{"compound": "amorphous Cu75Y25", "method": "r2SCAN", "remark": "a learned potential made the glass; this method failed its lab check", "thermal conductivity at 300 K [W/m-K]": 6.91, "300 K electronic heat conductivity λe [W/m-K]": 6.29, "vibrational contribution to the thermal conductivity at 300 K [W/m-K]": 0.62}